Calculated properties

Ba3SbBO3 (P63/mmc); r2SCAN and r2SCAN+rVV10; static permittivity: 12.6
triclinic Fe5(PO4)4 (#2); r2SCAN+U, with PBEsol+U's ε∞; static permittivity: 9.1
tetragonal RbK4CuO2Se (#123); r2SCAN+D4; static permittivity: 7.3
tetragonal La2Ni2O5 (lanthanum nickel oxide) (#84); r2SCAN+U; static permittivity: 15.5
tetragonal La2ZnTi2O8 (lanthanum zinc titanium oxide) (#115); r2SCAN; static permittivity: 24.0
pyrochlore-type In2Si2O7; r2SCAN; static permittivity: 18.2
orthorhombic Hf2ZrN4 (hafnium zirconium nitride) (#63); r2SCAN; static permittivity: 59.2
cubic CsKRbIrH6 (#216); PBEsol; static permittivity: 9.4
cubic CuBC4N4 (#215), -4.5% strain along [001], no Poisson relaxation; PBEsol; static permittivity: 3.5
monoclinic AuAsO2 (#11), +0.8% equibiaxial strain in (001); PBEsol; static permittivity: 33.6
tetragonal KBO2 (#122); r2SCAN+D3(BJ)-ATM; static permittivity: 10.5
hexagonal WS2 (tungsten sulfide) (#187); r2SCAN and r2SCAN+rVV10; static permittivity: 10.2
orthorhombic Cu2Sc2O5 (copper scandium oxide) (#33); r2SCAN and HSE06; static permittivity: 14.5
monoclinic NiCoP4O12 (#15); r2SCAN+U and HSE06; static permittivity: 5.6
monoclinic Ge2O3 (#14); PBEsol; static permittivity: 23.2
monoclinic Na2SnO3 (sodium tin oxide) (#15); PBEsol; static permittivity: 6.7